Calculations on a random solid solution of ZrxTa1−xC (x = 0.733) [Fm-3m] with DFT (r2SCAN) yield a formation energy per atom of -0.95 eV/atom.
Calculations on HfS6TiV [P312] with PET-OMat-S (machine-learned potential) (remark: doubtful: it includes the strain energy of another functional's geometry) yield a formation energy per atom of -1.19 eV/atom.